First-principles data

According to r2SCAN+U, triclinic Mn<sub>3</sub>Cr<sub>2</sub>Sn(PO<sub>4</sub>)<sub>6</sub> (No. 1) has a largest spin moment within a sphere of 4.03 μB.